DFT results

Crystal, Symmetry, Case, experiment, Theory, Result
CaI2(001) surface, Pnnm, 6.8-Å-thick slab, bulk CaI2 (P-3m1): band gap = 6.0 eV, HSE06@PBE, theoretical Eg 4.49 eV
LaMgBeH7, P41, -, -, r2SCAN meta-GGA, theoretical density 3.28 g/cm^3; energy relative to competing phases 55 meV atom⁻¹; E_coh 2.91 eV atom⁻¹
antifluorite Rb2S, Fm-3m, -, -, GGA-PBEsol, bulk elastic modulus 18 GPa
MgF2·5H2O, P-1, -, -, r2SCAN+D3, E_form -1.50 eV atom⁻¹
TmPd2Ge2, I4/mmm, -, -, r2SCAN meta-GGA, theoretical density 9.80 g/cm^3; energy relative to competing phases 17 meV atom⁻¹; DOS at the Fermi level 0.47 per eV per atom
KAlTe2, C2/c, -, -, r2SCAN meta-GGA, net magnetization 0.00 μ_B/atom
CdCl2-type CoCl2, -, -, -, "r2SCAN+U+rVV10 fit to orders, mean field", mean-field Néel temperature T_N from energy mapping 35 K
perovskite KMgF3, Pm-3m, -, -, HSE06@PBE, theoretical Eg 9.54 eV